Simulation summary

When bismuth (No. 194) is calculated with PET-OMAD-S (machine-learned potential), the cell volume V (2 atoms) is 60.09 Å³ and the volume per atom is 30.04 Å³.
When Mg2Pd3Pt3 (Pmmm) is calculated with r2SCAN, the cell volume V is 121.4 Å³, the number of atoms in the cell is 8 and the volume per atom is 15.18 Å³.
We ran r2SCAN on Ba₃SiBr₂ (No. 71) and found that its cell volume V (Z = 2) is 473.2 Å³.
We ran PBE on Hf₂GeSiO₈ (No. 47) and found that its cell volume V is 130.8 Å³ and its number of atoms in the cell is 12.
When Nb4V2Mo3 (P-3m1) is calculated with SevenNet-0 (machine-learned potential), the cell volume V (Z = 1) is 148.1 Å³.
We ran r²SCAN+rVV10 on Pb₃CaBr₈ (No. 166) and found that its cell volume V (hexagonal axes, 36 atoms) is 1238 Å³.
We ran MACE-MPA-0 (machine-learned potential) on NbTaNa₂O₆ (No. 146) and found that its cell volume V (hexagonal axes) is 372.2 Å³ and its number of atoms in the cell is 30.
When SnAs3 (Pmm2) is calculated with r2SCAN, the cell volume V is 93.32 Å³ and the number of atoms in the cell is 4.
When SnZr₃O₈ (No. 215) is calculated with LDA, the cell volume V is 130.7 Å³ and the number of formula units Z is 1.
We ran r2SCAN on SnZr₇ (No. 187) and found that its cell volume V is 183.4 Å³ and its number of atoms in the cell is 8.
We ran PBE on WTiB₂ (No. 38) and found that its cell volume V is 82.72 Å³ and its number of atoms in the cell is 8.
We ran r2SCAN on MgGeP2 (R3m) and found that its cell volume V (hexagonal axes) is 269.5 Å³ and its number of atoms in the cell is 12.
When Al₂Ti (No. 65) is calculated with PET-OMAD-S (machine-learned potential), the cell volume V (12 atoms) is 186.6 Å³.
We ran PBEsol on Sn₂Ag₈Sb (No. 12) and found that its cell volume V is 433.5 Å³ and its number of formula units Z is 2.
We ran MS2 on ScY₃O (No. 221) and found that its cell volume V is 114.9 Å³ and its number of formula units Z is 1.
When SnMg₂Te₄ (No. 121) is calculated with WC, the cell volume V (14 atoms) is 486.4 Å³ and the volume per atom is 34.74 Å³.
We ran WC on Ag2YGaSe4 (I-4) and found that its cell volume V is 428.6 Å³ and its number of formula units Z is 2.
When PdCo₈ (No. 139) is calculated with r2SCAN, the cell volume V is 204.7 Å³ and the number of formula units Z is 2.
When fcc strontium is calculated with LAK, the cell volume V (4 atoms) is 228.8 Å³.
When Al₂YBP₄ (No. 44) is calculated with MACE-MPA-0 (machine-learned potential), the cell volume V (Z = 2) is 319.0 Å³ and the volume per atom is 19.94 Å³.
We ran r²SCAN+rVV10 on Cs2PtBr2Cl4 (I4/mmm) and found that its cell volume V is 544.9 Å³, its number of formula units Z is 2 and its volume per atom is 30.27 Å³.
We ran r2SCAN on ZrHf₂CN₂ (No. 71) and found that its cell volume V is 144.8 Å³ and its number of atoms in the cell is 12.
When Be₂CdSe₃ (No. 43) is calculated with r2SCAN, the cell volume V is 1968 Å³, the number of formula units Z is 16 and the volume per atom is 20.50 Å³.
We ran r²SCAN+rVV10 on GaInSeS₂ (No. 36) and found that its cell volume V (Z = 4) is 467.4 Å³ and its volume per atom is 23.37 Å³.